DFT results

Q: What does r2SCAN+rVV10 give for δ-GaSe(0001) (P63mc) (outermost layer Se, subsurface Ga)?
A: The mean surface energy is 0.13 J/m², the cleavage energy is 16.0 meV/Å² and the mean tensile surface stress averaged over directions is 0.1 N/m.

Q: What does r2SCAN give for Ta7Mo(001) (C2/m) (outermost layer Mo, subsurface Ta and, on the other side, outermost layer Ta, subsurface Ta and Ta)?
A: The mean surface energy is 2.98 J/m² and the mean tensile surface stress averaged over directions is 2.3 N/m.

Q: What does r2SCAN+rVV10 give for GdTe(111) (Fm-3m) (outermost layer Gd, subsurface Te and, on the other side, outermost layer Te, subsurface Gd)?
A: The mean surface energy is 1.07 J/m² and the mean tensile surface stress averaged over directions is 0.8 N/m.

Q: What does r2SCAN give for Mo5B2P(110) (I4/mcm) (outermost layer Mo2P2, subsurface 2 Mo and, on the other side, outermost layer 2 Mo, subsurface B)?
A: The mean surface energy is 2.84 J/m² and the mean tensile surface stress averaged over directions is 4.5 N/m.

Task: estimate the r2SCAN result for LaIr3B2(0001) (P6/mmm) (outermost layer half a plane of Ir, subsurface LaB2).
Answer: mean surface energy 1.79 J/m² and mean tensile surface stress averaged over directions -0.1 N/m

Q: What does r2SCAN give for the (100) surface of NiPt3Si4 (P21/m) (ending in half a plane of Si over Si and Ni2Pt2 and, on the other side, ending in half a plane of Si over 2 Si)?
A: The mean surface energy is 1.82 J/m² and the mean tensile surface stress averaged over directions is 2.7 N/m.

Q: What does r2SCAN+rVV10 give for Sc5AsTe5(20-1) (C2/m) (outermost layer Sc, subsurface 3 Te and, on the other side, outermost layer Sc3AsTe2, subsurface Sc)?
A: The mean surface energy is 0.62 J/m² and the mean tensile surface stress averaged over directions is 1.2 N/m.

Task: estimate the r2SCAN result for TiSn4O10(012) (P-1) (outermost layer 5 O, subsurface Ti2Sn3 and, on the other side, outermost layer 5 O, subsurface 5 Sn).
Answer: mean surface energy 1.34 J/m² and mean tensile surface stress averaged over directions 1.5 N/m

Q: What does r2SCAN give for Ta2CoAl3(01-12) (R-3m) (outermost layer Ta, subsurface CoAl and, on the other side, outermost layer 2 Al, subsurface Ta)?
A: The mean surface energy is 2.63 J/m² and the mean tensile surface stress averaged over directions is 3.2 N/m.

Task: estimate the r2SCAN+rVV10 result for the (0001) surface of W2Se3S (P-6m2) (ending in Se over W, Se, Se, W, Se and S and, on the other side, ending in Se over W, Se and S).
Answer: mean surface energy 0.20 J/m², cleavage energy 25.3 meV/Å² and mean tensile surface stress averaged over directions 0.0 N/m

Task: estimate the r2SCAN+rVV10 result for Ag2HgGeTe3S(11-1) (Cm) (outermost layer Te, subsurface Ge and, on the other side, outermost layer Ag, subsurface Te).
Answer: mean surface energy 0.39 J/m² and mean tensile surface stress averaged over directions 0.7 N/m

Task: estimate the r2SCAN result for the (100) surface of HoRh (Pm-3m) (ending in Ho over Rh and, on the other side, ending in Rh over Ho).
Answer: mean surface energy 2.07 J/m² and mean tensile surface stress averaged over directions -0.9 N/m

Q: What does r2SCAN give for VAu5(110) (Cmmm) (outermost layer half a plane of Au, subsurface Au and Au and, on the other side, outermost layer half a plane of Au, subsurface Au and V)?
A: The mean surface energy is 1.16 J/m² and the mean tensile surface stress averaged over directions is 1.5 N/m.

Task: estimate the r2SCAN result for Fe2Rh4ZnGa(101) (P4/mmm) (outermost layer 2 Rh, subsurface 2 Fe and, on the other side, outermost layer ZnGa, subsurface 2 Rh).
Answer: mean surface energy 2.60 J/m² and mean tensile surface stress averaged over directions 2.2 N/m

Q: What does r2SCAN give for TbAl2(110) (Fd-3m) (outermost layer TbAl, subsurface Al and, on the other side, outermost layer Al, subsurface TbAl)?
A: The mean surface energy is 1.51 J/m² and the mean tensile surface stress averaged over directions is 1.0 N/m.

Task: estimate the r2SCAN result for the (110) surface of ZnMn2S4 (Fd-3m) (ending in S over Mn and, on the other side, ending in ZnMnS2 over S).
Answer: mean surface energy 0.66 J/m² and mean tensile surface stress averaged over directions 0.2 N/m

Task: estimate the r2SCAN result for TbFe4P12(100) (Im-3) (outermost layer 4 P, subsurface 4 Fe and, on the other side, outermost layer TbP4, subsurface 4 P).
Answer: mean surface energy 1.43 J/m² and mean tensile surface stress averaged over directions 0.0 N/m

Q: What does r2SCAN give for Heusler alloy Ru2TiGe(111) (outermost layer half a plane of Ru, subsurface Ti and, on the other side, outermost layer half a plane of Ru, subsurface Ge)?
A: The mean surface energy is 2.95 J/m² and the mean tensile surface stress averaged over directions is 2.3 N/m.

Q: What does r2SCAN give for Nb2CS MAX phase(10-11) (P63/mmc) (outermost layer Nb, subsurface C and, on the other side, outermost layer S, subsurface Nb and C)?
A: The mean surface energy is 1.65 J/m² and the mean tensile surface stress averaged over directions is 2.8 N/m.

Q: What does r2SCAN give for ThIn3(110) (Pm-3m) (outermost layer ThIn, subsurface 2 In and, on the other side, outermost layer 2 In, subsurface ThIn)?
A: The mean surface energy is 1.04 J/m² and the mean tensile surface stress averaged over directions is 0.8 N/m.

Task: estimate the r2SCAN result for ZrCu2Zn(100) (Fm-3m) (outermost layer 2 Cu, subsurface ZrZn and, on the other side, outermost layer ZrZn, subsurface 2 Cu).
Answer: mean surface energy 2.03 J/m² and mean tensile surface stress averaged over directions 2.7 N/m

Q: What does r2SCAN give for HfAg(101) (P4/nmm) (outermost layer Hf, subsurface Hf and, on the other side, outermost layer Ag, subsurface Ag)?
A: The mean surface energy is 1.88 J/m² and the mean tensile surface stress averaged over directions is 2.1 N/m.

Task: estimate the r2SCAN result for ZrFe6P4(0001) (P-6m2) (outermost layer Fe3P3, subsurface ZrFe3P and, on the other side, outermost layer ZrFe3P, subsurface Fe3P3).
Answer: mean surface energy 2.27 J/m² and mean tensile surface stress averaged over directions -1.2 N/m

Task: estimate the r2SCAN result for the (0001) surface of YZnSn (P63/mmc) (ending in Y over Zn and, on the other side, ending in Zn over Sn).
Answer: mean surface energy 1.40 J/m² and mean tensile surface stress averaged over directions -0.4 N/m